According to r2SCAN, CaPdSi (P21/c) has a superconducting gap of 0.19 meV, a gap spread of 57 %, a London penetration depth of 84 nm, a coherence length of 290 nm, a Sommerfeld coefficient with phonon enhancement of 4.1 mJ/(K² mol of formula units) and a states of both spins at Fermi level of 0.38 per eV per atom.
According to r2SCAN, Ti$_{2}$HfN$_{3}$ (Immm) has a superconducting gap of 1.8 meV, a gap spread of 45 %, a London penetration depth of 38 nm, a coherence length of 46 nm, a Sommerfeld coefficient with phonon enhancement of 10 mJ/(K² mol of formula units) and a states of both spins at Fermi level of 0.40 per eV per atom.
At the r2SCAN level, Mo$_{5}$As$_{4}$ (I4/m) shows a superconducting gap of 0.090 meV, a London penetration depth of 70 nm, a coherence length of 690 nm, a Sommerfeld coefficient with phonon enhancement of 12 mJ/(K² mol of formula units), a states of both spins at Fermi level of 0.41 per eV per atom and a plasma energy of 3.4 eV.
At the r2SCAN level, Ga$_{3}$Zr$_{2}$ (Fdd2) shows a superconducting gap of 0.021 meV, a London penetration depth of 69 nm, a coherence length of 3100 nm, a Sommerfeld coefficient with phonon enhancement of 7.1 mJ/(K² mol of formula units), a states of both spins at Fermi level of 0.44 per eV per atom and a plasma energy of 3.3 eV.
At the r2SCAN level, Li3Hg (Fm-3m) shows a superconducting gap of 0.41 meV, a gap spread of 31 %, a London penetration depth of 39 nm, a coherence length of 240 nm, a Sommerfeld coefficient with phonon enhancement of 6.7 mJ/(K² mol of formula units) and a states of both spins at Fermi level of 0.39 per eV per atom.
At the r2SCAN level, Al$_{2}$Ru$_{3}$B$_{2}$ (Cmmm) shows a superconducting gap of 1.5 meV, a gap spread of 120 %, a London penetration depth of 69 nm, a coherence length of 31 nm, a Sommerfeld coefficient with phonon enhancement of 12 mJ/(K² mol of formula units) and a states of both spins at Fermi level of 0.36 per eV per atom.
According to r2SCAN, Bi$_{2}$Zr$_{6}$P (P$\bar{6}$2m) has a superconducting gap of 0.43 meV, a gap spread of 28 %, a London penetration depth of 110 nm, a coherence length of 77 nm, a Sommerfeld coefficient with phonon enhancement of 24 mJ/(K² mol of formula units) and a states of both spins at Fermi level of 0.69 per eV per atom.
According to r2SCAN, RhGe$_{4}$ (P3$_{1}$21) has a superconducting gap of 0.34 meV, a gap spread of 32 %, a London penetration depth of 110 nm, a coherence length of 130 nm, a Sommerfeld coefficient with phonon enhancement of 5.8 mJ/(K² mol of formula units) and a states of both spins at Fermi level of 0.31 per eV per atom.
According to r2SCAN, LaPdGa6 (P4/mmm) has a superconducting gap of 0.085 meV, a London penetration depth of 51 nm, a coherence length of 1300 nm, a Sommerfeld coefficient with phonon enhancement of 8.0 mJ/(K² mol of formula units), a states of both spins at Fermi level of 0.29 per eV per atom and a plasma energy of 4.7 eV.
According to r2SCAN, Rh$_{3}$W (P6$_{3}$/mmc) has a superconducting gap of 0.074 meV, a London penetration depth of 52 nm, a coherence length of 760 nm, a Sommerfeld coefficient with phonon enhancement of 10 mJ/(K² mol of formula units), a states of both spins at Fermi level of 0.78 per eV per atom and a plasma energy of 4.5 eV.
According to r2SCAN, Zr$_{2}$N (P4$_{2}$/mnm) has a superconducting gap of 0.079 meV, a London penetration depth of 59 nm, a coherence length of 900 nm, a Sommerfeld coefficient with phonon enhancement of 4.3 mJ/(K² mol of formula units), a states of both spins at Fermi level of 0.43 per eV per atom and a plasma energy of 4.0 eV.
According to r2SCAN, beta′-ZnAg (Pm$\bar{3}$m) has a superconducting gap of 0.022 meV, a London penetration depth of 24 nm, a coherence length of 10000 nm, a Sommerfeld coefficient with phonon enhancement of 1.5 mJ/(K² mol of formula units), a states of both spins at Fermi level of 0.23 per eV per atom and a plasma energy of 9.7 eV.
At the PBEsol + spin-orbit coupling level, ScRhSb (F-43m) shows a superconducting gap of 0.079 meV, a London penetration depth of 56 nm, a coherence length of 720 nm, a Sommerfeld coefficient with phonon enhancement of 9.3 mJ/(K² mol of formula units), a states of both spins at Fermi level of 0.92 per eV per atom and a plasma energy of 4.2 eV.
At the r2SCAN level, CoZr$_{6}$As$_{2}$ (P$\bar{6}$2m) shows a superconducting gap of 0.23 meV, a gap spread of 64 %, a London penetration depth of 75 nm, a coherence length of 200 nm, a Sommerfeld coefficient with phonon enhancement of 23 mJ/(K² mol of formula units) and a states of both spins at Fermi level of 0.73 per eV per atom.
At the PBEsol + spin-orbit coupling level, PtMnTi$_{2}$ (P4/mmm) shows a superconducting gap of 0.18 meV, a gap spread of 53 %, a London penetration depth of 58 nm, a coherence length of 280 nm, a Sommerfeld coefficient with phonon enhancement of 9.5 mJ/(K² mol of formula units) and a states of both spins at Fermi level of 0.66 per eV per atom.
At the PBEsol + spin-orbit coupling level, ZrTa3C4 (Pm-3m) shows a superconducting gap of 0.87 meV, a gap spread of 36 %, a London penetration depth of 36 nm, a coherence length of 120 nm, a Sommerfeld coefficient with phonon enhancement of 9.4 mJ/(K² mol of formula units) and a states of both spins at Fermi level of 0.30 per eV per atom.